Computed values

With r2SCAN, we obtain for Cu2Au (space group Cmcm) a net moment per formula unit of 0.00 μB.

Calculations on tetragonal Be₃Co (space group I4/mmm, tetragonal) with r2SCAN yield a net moment per formula unit of 1.0 μB.

With r2SCAN, we obtain for tetragonal CoSiTi₂VZn (space group P4/nmm, tetragonal) (remark: the magnetic order is undecided) a net moment per formula unit of 1.51 μB.

Calculations on monoclinic Cu₂O₄P (space group C2/c, monoclinic) with r2SCAN yield a net moment per formula unit of 0.00 μB.

Calculations on orthorhombic InLiMg₄ (space group Amm2, orthorhombic) with r2SCAN yield a net moment per formula unit of 0.00 μB.

With r2SCAN+rVV10, we obtain for triclinic Br₂O₃ (dibromine trioxide) (space group P1, triclinic) a net moment per formula unit of 0.00 μB.

With r2SCAN, we obtain for ZrNbMn2FeSi (space group Cmc21) a net moment per formula unit of 0.00 μB.

With r2SCAN, we obtain for cubic Ag₃GeO₄ (space group P-43n, cubic) a net moment per formula unit of 1.00 μB.